Task: estimate the r2SCAN+SOC result for AlCuPdZr [No. 216].
Answer: volume per atom 15.8 A^3/atom